DFT results

Mn$_{2}$Nb (P6$_{3}$/mmc) | TPSS (remark: other calculations of this phase find no net moment) | magnetic moment: 1.12 μB/formula unit
EuBrCl (P4/nmm) | r2SCAN+rVV10 | magnetic moment: 7.00 μB per formula unit
CaCrTi(PO4)3 (R3c) | r2SCAN+U | magnetic moment: 0.00 μB per formula unit
B$_{2}$Co$_{2}$ReW (Pmn2$_{1}$) | r²SCAN | net magnetic moment per formula unit: 0.00 μB
Ag$_{3}$Gd$_{3}$Ge$_{2}$Si (P$\bar{6}$2m) | r²SCAN | total magnetic moment: 0.00 μB per formula unit
Al$_{3}$As$_{2}$Ge$_{5}$Si$_{2}$ (Pmm2) | r²SCAN | total magnetic moment: 0.00 μB/formula unit
C14H16CuN2O6 (P-1) | r2SCAN+rVV10 | net moment: 1.00 μB/formula unit
NbOs$_{2}$ (P6$_{3}$/mmc) | r²SCAN | net magnetic moment: 0.00 μB/formula unit
Ge$_{2}$ScSe$_{6}$V (F222) | r2SCAN+rVV10 | net moment: 0.00 μB/formula unit
Rb3Na3MgS4 (P63mc) | r2SCAN+rVV10 | total spin moment per formula unit: 0.00 μB
Co5GaBC (Imm2) | HSE06 (remark: doubtful: it relaxed to a cell whose proportions differ from the given one's by over 8%; another spin order may be lower) | magnetic moment: 6.76 μB/formula unit
Be2Al (Fd-3m) | r²SCAN | total spin moment: 0.00 μB/formula unit